Computed values

compound, symmetry, functional, remark, formation energy [eV per atom], lab value
IrPd5, No. 187, DFT-r2SCAN, -, 0.1, -
Y3NiCd2, No. 164, rev-vdW-DF2, doubtful: it includes the strain energy of another functional's geometry, -0.3, -
Mo4Cr2Zn3C3, C2/c, DFT-r2SCAN, -, 0.0, -
LuTiGa, P4/nmm, r2SCAN+SOC, -, -0.5, -
C7H6Cl2N2O, No. 14, r2SCAN+rVV10, -, -0.2, -
Zr6CoSe2, No. 189, DFT-PBEsol, -, -0.8, -
Y3Pt2Al3, Pnma, DFT-r2SCAN, -, -1.0, -
SrCo2Si, P63/mmc, DFT-r2SCAN, -, -0.3, -
Sr3Pt4Ga4, No. 217, DFT-r2SCAN, -, -0.9, -
WRuCoCu, Pmmm, PET-OMat-S (machine-learned potential), -, 0.1, -
magnesium orthotellurate (Mg3TeO6), No. 148, r2SCAN+rVV10, -, -2.4, -
InGaAl2P4, No. 115, PET-OMAD-S (machine-learned potential), -, -0.4, -
SrPtI6, R-3m, r2SCAN+D3(BJ), -, -1.0, -
barium yttrium oxide (BaY2O4), No. 227, vdW-DF-cx, doubtful: it includes the strain energy of another functional's geometry, -3.5, -
manganese phosphide (MnP), No. 63, RPA@r2SCAN, -, -0.2, MnP (Pnma): formation enthalpy -113 kJ/mol
Ti6PdIn, No. 200, rVV10, -, -0.2, -
MgZn2Te3, No. 9, DFT-HSE06, -, -0.8, -
Be3SiB2, No. 206, DFT-r2SCAN, -, -0.1, -
InB3P2As2, No. 156, DFT-r2SCAN, -, -0.1, -
La3Ni2Si7, No. 65, DFT-r2SCAN, -, -0.6, -
Cu14GaSi, Amm2, DFT-r2SCAN, -, 0.0, -
SbO2, Pna21, vdW-DF-cx, -, -1.4, "formation enthalpy -907.5 kJ/mol for Sb2O4 (cervantite, 298.15 K)"
NbCo6Ni5, Cmmm, DFT-r2SCAN, doubtful, 0.1, -
BaMg2Sb2, C2/c, PET-OMat-S+D3(BJ) (machine-learned potential), -, -0.7, -